Calculated properties

Task: estimate the r2SCAN result for La2TiPd9 (P4/mmm).
Answer: 5d-projected electron count per La site in the occupied bands 2.2, normalized first moment of the occupied La 5d projected density of states about E_F -3.06 eV, 4f-projected electron count per La site in the occupied bands 0.3, normalized first moment of the occupied La 4f projected density of states about E_F -2.62 eV, 3d-projected electron count per Ti site in the occupied bands 2.6 and normalized first moment of the occupied Ti 3d projected density of states about E_F -2.65 eV

Q: What does r2SCAN give for orthorhombic VIr2Pd (Ama2)?
A: The 3d-projected electron count per V site in the occupied bands is 3.8, the normalized first moment of the occupied V 3d projected density of states about E_F is -2.49 eV, the 5d-projected electron count per Ir site in the occupied bands is 7.9, the normalized first moment of the occupied Ir 5d projected density of states about E_F is -3.68 eV, the 4d-projected electron count per Pd site in the occupied bands is 9.1 and the normalized first moment of the occupied Pd 4d projected density of states about E_F is -4.06 eV.

Task: estimate the r2SCAN result for rhombohedral La4Zn2Ga (R-3m).
Answer: 5d-projected electron count per La site in the occupied bands 2.4, normalized first moment of the occupied La 5d projected density of states about E_F -1.36 eV, 4f-projected electron count per La site in the occupied bands 0.1, normalized first moment of the occupied La 4f projected density of states about E_F -0.87 eV, 3d-projected electron count per Zn site in the occupied bands 9.9 and normalized first moment of the occupied Zn 3d projected density of states about E_F -7.18 eV

Task: estimate the r2SCAN result for orthorhombic NbMoRhPt (Pmmm).
Answer: 4d-projected electron count per Nb site in the occupied bands 4.1, normalized first moment of the occupied Nb 4d projected density of states about E_F -2.80 eV, 4d-projected electron count per Mo site in the occupied bands 5.2, normalized first moment of the occupied Mo 4d projected density of states about E_F -2.54 eV, 4d-projected electron count per Rh site in the occupied bands 8.2 and normalized first moment of the occupied Rh 4d projected density of states about E_F -3.07 eV

Task: estimate the r2SCAN result for RbLiSeO3·2H2O (P1).
Answer: 2p-projected electron count per O site in the occupied bands 5.0 and mean energy of the filled oxygen 2p states measured from the valence band edge -2.86 eV

Q: What does r2SCAN give for cubic Mo2Cu3Ga8 (I-43d)?
A: The 4d-projected electron count per Mo site in the occupied bands is 5.7, the normalized first moment of the occupied Mo 4d projected density of states about E_F is -2.69 eV, the 3d-projected electron count per Cu site in the occupied bands is 9.7, the normalized first moment of the occupied Cu 3d projected density of states about E_F is -3.66 eV, the 4s-projected electron count per Ga site in the occupied bands is 1.1 and the normalized first moment of the occupied Ga 4s projected density of states about E_F is -6.92 eV.

Task: estimate the r2SCAN+rVV10 result for orthorhombic Y3InSe6 (Cmc2_1).
Answer: 4d-projected electron count per Y site in the occupied bands 1.7, 5s-projected electron count per In site in the occupied bands 1.0, mean energy of the filled indium 5s states measured from the valence band edge -6.18 eV, 5p-projected electron count per In site in the occupied bands 1.6, 4p-projected electron count per Se site in the occupied bands 4.7 and mean energy of the filled selenium 4p states measured from the valence band edge -2.13 eV

Task: estimate the r2SCAN result for trigonal AgTeSeO6 (P-31c).
Answer: 4p-projected electron count per Se site in the occupied bands 1.8, normalized first moment of the occupied Se 4p projected density of states about E_F -7.56 eV, 2p-projected electron count per O site in the occupied bands 4.8 and normalized first moment of the occupied O 2p projected density of states about E_F -4.41 eV